DFT results

- ε-diiron nitride [No. 162]: r2SCAN (remark: without LO-TO splitting) highest-frequency Γ mode without LO–TO splitting 600 cm^-1
- Mg4Ga4P3N [No. 107]: HSE06 DOS within ~0.4 eV of EF 0.201 states/eV per atom
- Na2HgF6 [No. 58]: r2SCAN computed band-gap energy 1.25 eV
- MnFeRhSi [F-43m]: PBEsol (remark: doubtful: the cell and its end members may not have kept one structure) mixing energy relative to MnFe2Si and MnRh2Si in the Fm-3m structure 43.47 meV per atom